First-principles data

With DFT (r2SCAN), we obtain for CsCl-type LaHg a log moment slope with log volume of -0.27 and a hydrostatic bulk modulus of 55.6 GPa.
Calculations on Sc$_{2}$Hf$_{2}$Rh$_{3}$ in #166 with DFT (r2SCAN) yield a reflectance (450 nm) of 35 %, a reflectance (550 nm) of 50 %, a reflectance (633 nm) of 50 % and a reflectance (650 nm) of 50 %.
With DFT (r2SCAN), we obtain for K$_{2}$TlNbO$_{4}$ in #42 a field gradient Vzz (K) of 2.39 ×10²¹ V/m², a field gradient's asymmetry (K) of 0.46, a quadrupole coupling size (K) of 3.49 MHz, a highest NQR line (K) of 1.81 MHz, a field gradient Vzz (Tl) of -10.3 ×10²¹ V/m² and a field gradient's asymmetry (Tl) of 0.48.
Calculations on Ca$_{4}$ZrPd$_{5}$ in #123 with DFT (r2SCAN) yield an electrons per atom (filled shells, Zr 4d) of 2.9, a band centre from the Fermi level (filled shells, Zr 4d) of -2.58 eV, an electrons per atom (filled shells, Pd 4d) of 9.6 and a band centre from the Fermi level (filled shells, Pd 4d) of -2.93 eV.
Calculations on PrNiZn in P-62m with Meep, on r2SCAN yield a wire-grid extinction ratio at 248 nm of 20.9 dB and a wire-grid transmittance at 248 nm of 46 %.
With hybrid DFT (HSE06), we obtain for the (010) surface of AgBi2S3F in P21/m (7.9 Å film) a surface ionization energy of 5.78 eV.
Calculations on the N vacancy in orthorhombic MgGeN$_{2}$ (site 4a at 0.1 0.14 0.41) with DD-RSH-CAM yield a transition level above valence band (+3/+2) of 1.16 eV, a transition level below conduction band (+3/+2) of 3.69 eV, a transition level above valence band (+2/+1) of 1.20 eV, a transition level below conduction band (+2/+1) of 3.66 eV, a transition level above valence band (+1/0) of 3.43 eV and a transition level below conduction band (+1/0) of 1.42 eV.
Calculations on BaCoGa$_{6}$ in #123 with DFT (r2SCAN) yield a states at the Fermi level of 0.32 per eV per atom.
With DD-RSH-CAM, we obtain for a H interstitial in delafossite AgRhO$_{2}$ in #166 a transition level above valence band (+1/-1) of 1.86 eV and a transition level below conduction band (+1/-1) of 0.56 eV.
Calculations on C$_{8}$H$_{14}$O$_{12}$Sr$_{2}$ in #14 with r2SCAN+rVV10 yield an electron density of states mass of 5.1 m_e, an effective density of conduction states at 300 K of 2.9e+20 per cm³, a distance to the next conduction band of 0.00 eV, a hole mass of 12 m_e, a hole density of states mass of 12 m_e and an effective density of valence states at 300 K of 1.1e+21 per cm³.
Calculations on HfZr3Ti3Mg in P3m1 with PET-MAD-S 1.6 (machine-learned potential) yield a bulk modulus of 81 GPa.
Calculations on La$_{4}$Pt$_{5}$Au$_{2}$ in #10 with DFT (r2SCAN) yield an electrons per atom (filled shells, La 5d) of 2.1, a band centre from the Fermi level (filled shells, La 5d) of -3.17 eV, an electrons per atom (filled shells, La 4f) of 0.2, a band centre from the Fermi level (filled shells, La 4f) of -2.69 eV, an electrons per atom (filled shells, Pt 5d) of 9.0 and a band centre from the Fermi level (filled shells, Pt 5d) of -3.23 eV.